Sc₄RuAg₃ (No. 123); DFT-r2SCAN; unit cell volume: 151.6 Å³; number of formula units Z: 1; volume per atom: 18.95 Å³
CaPt₄P₆ (No. 148); DFT-r2SCAN; unit cell volume (hexagonal axes, 33 atoms): 563.3 Å³; volume per atom: 17.07 Å³
GdTiSiO5 (P-1); r2SCAN+U; unit cell volume (Z = 2): 189.1 Å³
HgNp₂I₆ (No. 162); r2SCAN+rVV10; unit cell volume (9 atoms): 426.9 Å³
MnCoAs (No. 129); PET-OMat-S (machine-learned potential); unit cell volume: 79.96 Å³; number of formula units Z: 2
SiO₂ (silicon(IV) oxide) (No. 46); rigid-ion Morse (force field) (remark: doubtful); unit cell volume (Z = 8): 455.4 Å³
TiTa2W8 (C2/m); DFT-PBEsol; unit cell volume (Z = 2): 350.3 Å³; volume per atom: 15.92 Å³
Sn₃GeSe₄ (No. 221); rev-vdW-DF2; unit cell volume: 208.6 Å³; number of atoms in the cell: 8
CsRbSnCl₆ (No. 216); SevenNet-l3i5 (machine-learned potential); unit cell volume: 1185 Å³; number of formula units Z: 4
Y₂Ir₄InGe₃ (No. 115); DFT-PBEsol; unit cell volume (10 atoms): 181.6 Å³; volume per atom: 18.16 Å³
MgTeO4 (P21/c); r2SCANh; unit cell volume: 132.2 Å³; number of formula units Z: 2
AlB2N2P (I-4m2); DFT-r2SCAN; unit cell volume: 112.2 Å³; number of formula units Z: 2
(CH4)8(CS2) (P1); r2SCAN+rVV10; unit cell volume (Z = 1): 429.6 Å³
VNi₂ (No. 63); DFT-HSE06 (remark: doubtful); unit cell volume: 134.6 Å³; number of formula units Z: 4
Ag₄ZnCdO₈ (No. 216); DFT-r2SCAN; unit cell volume: 730.8 Å³; number of formula units Z: 4
Nb3V2CN4 (P3m1); PET-OMat-S (machine-learned potential); unit cell volume (Z = 1): 102.8 Å³